Simulation summary

compound	space group	functional	remark	magnetic moment [μB per formula unit]
WReO6	P4/mmm	r2SCAN	-	0.00
LiEuPdSi2	P4/nmm, no. 129	PBE+U	-	0.00
Rb3NiO2	P4_2/mnm, no. 136	r²SCAN+rVV10	-	1.00
MnOs	Pnma, no. 62	r2SCAN	-	0.00
UOCl	P4/nmm, no. 129	r²SCAN+U	-	0.00
La2ZnO4	Cmce, no. 64	r2SCAN	-	0.00
VIrCoSn	F-43m, no. 216	r2SCAN	another spin order may be lower	3.0
BaZnSiO4	I-4	r2SCAN	-	0.00
Cu24NbP7Se16S16	Cm	r²SCANh	-	0.00
MnFe2Co4Pd2	P3m1, no. 156	MS0	another spin order may be lower	16.74
Cu3MnO4	Pmma, no. 51	r2SCAN	the magnetic order is undecided	0.00
WFe5Si4	P4/mmm, no. 123	r2SCAN	-	0.00